DFT results

TM run on AlCuPd₂ (Fmmm, no. 69) finished: unit cell volume (Z = 4) = 215.0 Å³
r²SCAN run on LuMo₃ (P4/nmm, no. 129) finished: unit cell volume (8 atoms) = 146.7 Å³, volume per atom = 18.34 Å³
r²SCAN run on tetragonal sodium niobate (P4/mbm, no. 127) finished: unit cell volume = 118.9 Å³, number of atoms in the cell = 10, volume per atom = 11.89 Å³
r²SCAN run on AgCrS₄Sn (Imma, no. 74) finished: unit cell volume = 575.7 Å³, number of atoms in the cell = 28
r²SCAN run on TcAs (P-62c) finished: unit cell volume = 382.1 Å³, number of formula units Z = 12, volume per atom = 15.92 Å³
HSEsol run on ScAu2NiB (P4/mmm) finished: unit cell volume = 73.44 Å³, number of atoms in the cell = 5
r²SCAN run on Al₄Ge₂Mg₂Rh (I4/mmm, no. 139) finished: unit cell volume = 320.2 Å³, number of formula units Z = 2
SOGGA run on Na2Hf2O5 (C2/m) finished: unit cell volume = 292.5 Å³, number of formula units Z = 2
PBEsol run on Mg₂Pb₂S₃Se (P3m1, no. 156) finished: unit cell volume = 229.6 Å³, number of atoms in the cell = 8
HSE06 run on Lu₂O₇V₂ (C2/m, no. 12) finished: unit cell volume (Z = 2) = 304.5 Å³
LDA run on manganese gallium nitride (Pm3̄m, no. 221) finished: unit cell volume (Z = 1) = 50.20 Å³, volume per atom = 10.04 Å³
r²SCAN run on InGa2N2Sb (Cm) finished: unit cell volume = 458.9 Å³, number of atoms in the cell = 24, volume per atom = 19.12 Å³
HSEsol run on SnGe (Imm2) finished: unit cell volume = 446.6 Å³, number of atoms in the cell = 16
PBE run on cobalt trifluoride (R3̄c, no. 167) (remark: doubtful) finished: unit cell volume (hexagonal axes) = 284.6 Å³, number of formula units Z = 6
r2SCAN+U run on AlCuF₆Na (C2/c, no. 15) finished: unit cell volume (Z = 4) = 430.2 Å³, volume per atom = 11.95 Å³
revPBE run on Al₂InP₃ (P3m1, no. 156) finished: unit cell volume = 137.9 Å³, number of atoms in the cell = 6
r2SCAN+rVV10 run on C₁₃H₁₃N₃O₂S (P1̄, no. 2) finished: unit cell volume (Z = 2) = 612.5 Å³, volume per atom = 9.570 Å³
PET-OMAD-S (machine-learned potential) run on AlInZn (P4/nmm, no. 129) finished: unit cell volume (6 atoms) = 113.8 Å³, volume per atom = 18.96 Å³
PBE run on chromium monoboride (Cmcm, no. 63) finished: unit cell volume (Z = 4) = 66.80 Å³, volume per atom = 8.350 Å³
PBEsol run on MgO₂Zn (Pm, no. 6) finished: unit cell volume = 142.4 Å³, number of formula units Z = 3
r2SCAN+D4 run on AgHgAlI6 (Fdd2) finished: unit cell volume = 2906 Å³, number of formula units Z = 8, volume per atom = 40.36 Å³
r2SCAN+rVV10 run on IInPb₂Te₂ (Cmcm, no. 63) finished: unit cell volume = 829.2 Å³, number of atoms in the cell = 24
r2SCAN+rVV10 run on BaCuInS₃ (Cm, no. 8) finished: unit cell volume = 290.3 Å³, number of formula units Z = 2
PBE+U run on AsCo₃F₃O₄ (R3, no. 146) finished: unit cell volume (hexagonal axes, 33 atoms) = 543.8 Å³
r²SCAN run on Bi₂LaPd₉ (P4/mmm, no. 123) finished: unit cell volume = 211.9 Å³, number of formula units Z = 1
r²SCAN run on CuNi₂Zr (Pmmn, no. 59) finished: unit cell volume = 106.4 Å³, number of formula units Z = 2
r²SCAN run on CuN₃₆W₁₇Zn₁₈ (P3m1, no. 156) finished: unit cell volume (Z = 1) = 709.9 Å³
r2SCAN+rVV10 run on Li2InBi (Fm-3m) finished: unit cell volume (16 atoms) = 347.4 Å³
LDA run on C₈H₁₀ (Pbca, no. 61) finished: unit cell volume (Z = 4) = 584.8 Å³
r²SCAN run on Zr7B10S2 (P-3m1) finished: unit cell volume (19 atoms) = 223.2 Å³, volume per atom = 11.75 Å³
HSE06 run on F₆In₂Th (P1, no. 1) finished: unit cell volume = 177.5 Å³, number of formula units Z = 1, volume per atom = 19.72 Å³
vdW-DF3-opt2 run on CrB-type scandium monosilicide finished: unit cell volume = 142.7 Å³, number of formula units Z = 4, volume per atom = 17.84 Å³